DFT results

InGaPAs in P3m1; PBEsol; cell volume V 96.07 Å³; number of formula units Z 1; volume per atom 24.02 Å³
In3Al2NP4 in Imm2; SevenNet-l3i5 (machine-learned potential); cell volume V (Z = 2) 429.0 Å³; volume per atom 21.45 Å³
SrPbSe₂ (strontium lead selenide) in P4/mmm; HSE06; cell volume V 120.2 Å³; number of atoms in the cell 4; volume per atom 30.06 Å³
intermetallic Ta₅Ru₆Sn in P2/m; r2SCAN; cell volume V (12 atoms) 189.6 Å³
SiGe in R3̄m; PBE; cell volume V (hexagonal axes, 12 atoms) 264.0 Å³
Zn₃SnO (zinc tin oxide) in Pm3̄m; HSE06; cell volume V 79.63 Å³; number of formula units Z 1
CoNi2 in Cmcm; HSE06; cell volume V 133.7 Å³; number of formula units Z 4
GaAl₂N₃ (gallium aluminum nitride) in Cm; PBE; cell volume V 264.3 Å³; number of formula units Z 4
intermetallic HfNi₇ in P6̄m2; PET-OMat-S (machine-learned potential); cell volume V (Z = 1) 94.44 Å³
BiScBr6 in R3; r2SCAN+rVV10; cell volume V (hexagonal axes) 781.7 Å³; number of formula units Z 3; volume per atom 32.57 Å³
SrAuGe₃ (strontium gold germanide) in I4mm; PBEsol; cell volume V (10 atoms) 212.5 Å³
Ga4NP2As in Pmm2; HISS+SOC; cell volume V (Z = 1) 143.6 Å³
Al₆GaBAs₈ in P3m1; GFN1-xTB (tight binding); cell volume V 333.7 Å³; number of formula units Z 1
Zn₂SeS in P4̄m2; r2SCAN; cell volume V 84.42 Å³; number of formula units Z 1
Cd3Zn2Se3TeS in Cm; HSE06; cell volume V 536.7 Å³; number of formula units Z 2
WAlB MAB phase; r2SCAN; cell volume V (12 atoms) 138.4 Å³
CsLiCdS2 in I-4m2; PBEsol; cell volume V (10 atoms) 248.5 Å³
K₃CoF₆ (potassium cobalt fluoride) in Fm3̄m; PET-OMat-S (machine-learned potential); cell volume V 666.2 Å³; number of atoms in the cell 40
InGaAlN3 in Cm; r2SCAN; cell volume V (12 atoms) 147.2 Å³; volume per atom 12.27 Å³
Ti6SiC4 in P63/mmc; r2SCAN; cell volume V (22 atoms) 264.7 Å³
Sc₅GaS₄ (scandium gallium sulfide) in I4/m; r2SCAN; cell volume V (20 atoms) 367.6 Å³; volume per atom 18.38 Å³
K₂WF₇ (potassium tungsten fluoride) in C2/c; r2SCAN+U; cell volume V 658.4 Å³; number of atoms in the cell 40
K₂CdSiO₄ in Pc; r2SCAN; cell volume V 252.3 Å³; number of formula units Z 2
Li₂TlSe₂ (lithium thallium selenide) in I4/mmm; r2SCAN; cell volume V (10 atoms) 221.3 Å³
Fe2Pt4Ni3 in C2/m; EAM (force field); cell volume V (18 atoms) 223.6 Å³
SnSi₂ (tin silicide) in I4/mmm; PBEsol; cell volume V (6 atoms) 113.3 Å³
Na3MgO(PO4) in Pna21; r2SCAN; cell volume V 522.0 Å³; number of formula units Z 4
intermetallic Ag₃CuIn₈ in C222; MACE-MPA-0 (machine-learned potential); cell volume V (24 atoms) 540.7 Å³
Mg3S2Se in R3m; SevenNet-0 (machine-learned potential); cell volume V (hexagonal axes, Z = 3) 438.3 Å³
Mn2FeGa in P4/mmm; r2SCAN; cell volume V (Z = 1) 53.16 Å³
Re₃Si (rhenium silicide) in Pm3̄n; PBEsol; cell volume V 112.6 Å³; number of formula units Z 2
Nb₂ZrTaW₄Si₄ in Amm2; PET-MAD-S 1.6 (machine-learned potential); cell volume V 368.8 Å³; number of atoms in the cell 24